DFT results

With GGA-PBE, we obtain for YInAlN3 [I4mm] a unit-cell volume of 150.2 Å³ and a number of formula units Z of 2.

Calculations on Sr2YCu2O6 [I4/mmm] with r²SCAN yield a unit-cell volume of 281.4 Å³ and a number of atoms in the cell of 22.

With r²SCAN, we obtain for AlN a unit-cell volume (Z = 2) of 41.54 Å³.

With GGA-PBE, we obtain for KAu5 [P6/mmm] a unit-cell volume of 132.6 Å³ and a number of formula units Z of 1.

With r²SCAN, we obtain for HfMnCo2 [Fm-3m] a unit-cell volume of 220.3 Å³ and a number of atoms in the cell of 16.

Calculations on Ta5RhPt4 [P4/mmm] with r²SCAN yield a unit-cell volume of 160.3 Å³, a number of formula units Z of 1 and a volume per atom of 16.03 Å³.

With r²SCAN, we obtain for Nb2GeAs [P63/mmc] a unit-cell volume of 144.7 Å³ and a number of atoms in the cell of 8.

With PBE+D3(BJ), we obtain for 3R-TaS2 [R3m] a unit-cell volume (hexagonal axes, 9 atoms) of 168.5 Å³.

With GGA-PBEsol, we obtain for TiTaRuAl5 [P4/mmm] a unit-cell volume of 121.2 Å³ and a number of formula units Z of 1.

Calculations on Ga4PAs3 [P3m1] with PW91 yield a unit-cell volume (8 atoms) of 185.5 Å³ and a volume per atom of 23.19 Å³.

With optB88-vdW, we obtain for Hf2TiC3 [I4/mmm] a unit-cell volume of 141.9 Å³, a number of formula units Z of 2 and a volume per atom of 11.83 Å³.

With GFN1-xTB (tight binding), we obtain for Al4PAs3 [Amm2] a unit-cell volume of 344.6 Å³ and a number of formula units Z of 2.

With PW91, we obtain for Hg6S3SeTe2 [P3m1] a unit-cell volume (12 atoms) of 356.1 Å³ and a volume per atom of 29.68 Å³.

Calculations on HfIr2Zn [P4/mmm] with PET-MAD-S 1.6 (machine-learned potential) yield a unit-cell volume (Z = 1) of 61.06 Å³ and a volume per atom of 15.26 Å³.

With PET-OMat-S (machine-learned potential), we obtain for Ge13C [I-4m2] a unit-cell volume (Z = 2) of 615.0 Å³.

With LDA, we obtain for chalcopyrite LiInS2 [I-42d] a unit-cell volume of 345.3 Å³ and a number of formula units Z of 4.

Calculations on Li3YU2Te6 [C2/m] with r²SCAN+rVV10 yield a unit-cell volume of 704.6 Å³, a number of atoms in the cell of 24 and a volume per atom of 29.36 Å³.

With LDA, we obtain for Nb2PtAu [I4/mmm] a unit-cell volume (8 atoms) of 128.7 Å³.

With PET-OMATPES (a learned potential that was trained on r²SCAN), at its own relaxed structure and not DFT's, we obtain for GaSb a unit-cell volume of 230.3 Å³ and a number of atoms in the cell of 8.

Calculations on La5Pd2Bi [I4/mcm] with r²SCAN yield a unit-cell volume (32 atoms) of 975.0 Å³.

With HSE06, we obtain for Nb2MoCrN4 [P-6m2] a unit-cell volume of 77.36 Å³ and a number of atoms in the cell of 8.

Calculations on Ba3SrTe2Se2 [R-3m] with r²SCAN+rVV10 yield a unit-cell volume (hexagonal axes) of 911.8 Å³ and a number of atoms in the cell of 24.

With r²SCAN, we obtain for CaCo2PdO6 [C2/m] a unit-cell volume of 233.8 Å³ and a number of atoms in the cell of 20.

With GGA-PBE, we obtain for PbZrO3 [Amm2] a unit-cell volume (10 atoms) of 150.3 Å³.